First-principles data

r²SCAN+rVV10 predicts that AuTl₂Br₅ (C2/m) has a CBM effective mass of 0.35 mₑ.

r²SCAN predicts that Nb₂TiZnO₈ (P2) has a dimensionless Fröhlich coupling strength for electrons of 5.23, an electron polaron binding energy of 420 meV and an effective LO phonon energy ħω_LO of 76 meV.

r²SCAN+rVV10 predicts that Sr₃S₅H₄ (P-3m1) has an occupation n_1s per H atom of 0.6, a H 1s-band center vs. VBM (occupied states) of -5.97 eV, an occupation n_3p per S atom of 5.1 and a S 3p-band center vs. VBM (occupied states) of -1.40 eV.

r²SCAN gives Co5Au (Cmmm) (on the lattice of Pd5Au) a mean NN distance of 2.713 angstrom and a ⟨d⟩ from the Co site to its 12 NNs of 2.786 angstrom.

GGA-PBEsol gives Pd₅Pt₂Co (I4/mmm) (no spin) an average volume per atom of 14 Å³/atom.

LDA gives ZnAg₂SiS₂Se₂ (C2) a CBM effective mass of 0.12 mₑ.

r²SCAN gives Al₂PtNiLa (P4/nmm) a shortest Ni–Al bond length of 2.42 angstrom, a shortest Pt–Al bond length of 2.53 angstrom and a shortest La–Ni bond length of 3.19 angstrom.

r²SCAN predicts that RhPt3Al (Cmcm) has a Rh 4d PDOS at EF (states/eV/Rh atom) of 1.40, a Pt 5d PDOS at EF (states/eV/Pt atom) of 0.74 and an Al 3p PDOS at EF (states/eV/Al atom) of 0.098.

r²SCAN predicts that Pt₂RhLa₆ (P2₁/c) has a mean Bader charge on lanthanum atoms of 0.99 e, a mean Bader charge on rhodium atoms of -1.75 e and a mean Bader charge on platinum atoms of -2.10 e.

r²SCAN predicts that InSiP₃ (Pnma) has an energy offset between the first and second valence bands of 0.19 eV.

r²SCAN gives ZnCu₅Pt₂ (Pbam) a Bader volume averaged over Pt sites of 18.0 Å³, a Bader volume averaged over Cu sites of 11.0 Å³ and a Bader volume averaged over Zn sites of 10.6 Å³.

r²SCAN+rVV10 predicts that Pnma TiB(001) on P63/mmc TiSe(10-10) has a W_sep of 2.67 J/m^2, a closest atomic contact across the interface of 2.09 angstrom and a work function of TiB minus that of TiSe of -0.16 eV.

r²SCAN predicts that IrRuF₆ (P312) (at 300 K) has a phonon thermal conductivity of 10 W/(m·K), a monoisotopic lattice thermal conductivity of 10 W/(m·K), a lattice thermal conductivity of a polycrystal with 100 nm grains of 6.5 W/(m·K), a lattice thermal diffusivity of 3.6 mm²/s, an isochoric heat capacity per unit volume of 2.83 MJ/(m³ K) and a specific-heat-weighted anharmonic phonon linewidth in percent of frequency of 2.3.

r²SCAN+U predicts that Ga4VO8 (C2/m) has a net magnetization of 0.1 μB/atom.

r²SCAN with HSE06 band edges gives a substitutional niobium impurity at the hafnium site (Nb_Hf) in HfCu₂Te₂S (C2/m) a (0/+) defect level above the top of the valence band of 0.04 eV and a donor ionization energy (0/+) of 0.36 eV.

r²SCAN with HSE06 band edges gives a substitutional oxygen impurity at the nitrogen site (O_N) in ordered In₀.₅Al₀.₅N (Pmc2₁) (site 2b at 0.5 0.37 0.15, in equilibrium with the phases into which the crystal would decompose) a formation energy at the VBM for charge state +1 of -1.51 eV and a formation energy at the VBM for charge state 0 of 0.96 eV.

HSE predicts that CuHo₂SrO₅ (Pnma) (remark: 4f moments left out) has a maximum absolute site-projected moment within Cu spheres of 0.71 μ_B.

GGA-PBEsol gives SnZnAg₂Te₄ (I-4) an enthalpy of formation of -0.2 eV/atom.

r²SCAN+U predicts that Li2CrSnF6 (P1) has a chromium electric field gradient (Vzz) of -2.16 ×10²¹ V/m², an asymmetry parameter η of the Cr EFG tensor of 0.86, an absolute value of eQV_zz/h at the chromium nucleus of 7.83 MHz, a max. NQR freq. (Cr) of 4.37 MHz, a tin electric field gradient (Vzz) of -19.7 ×10²¹ V/m² and an asymmetry parameter η of the Sn EFG tensor of 0.25.

LDA gives ordered PbSe₀.₅S₀.₅ (P4/mmm) (-0.75% biaxial strain in the (001) plane) an average volume per atom of 26 Å³/atom.

r²SCAN+rVV10 predicts that SrCa2Zn2Si2 (R-3m) has an average volume per atom of 26 Å³/atom.

r²SCAN predicts that In₃BiPbTl₂S₈ (C2/m) has an incompressibility of 51 GPa.

r²SCAN predicts that the (001) face of NbPrNaKO₅ (P4/nmm) (half a plane of K termination above O) has a surface energy of 0.6 J/m^2.

r²SCAN predicts that a-Co₇₀B₁₂P₁₈ (at.%) (remark: a learned potential made the glass; this method failed its lab check) has a vibrational contribution to the thermal conductivity at 300 K of 0.84 W/(m·K).